Simulation summary

* SrCaSbI in Pmmm: DFT-LDA conventional cell volume (Z = 1) 132.6 Å³
* Co3SnSi in P4/nmm: r2SCAN meta-GGA conventional cell volume (Z = 8) 548.8 Å³
* AgInClBr in Amm2: rev-vdW-DF2 conventional cell volume 222.2 Å³, number of formula units Z 2
* TiRu3RhAl3 in Amm2: MACE-MPA-0 (machine-learned potential) conventional cell volume (Z = 2) 222.0 Å³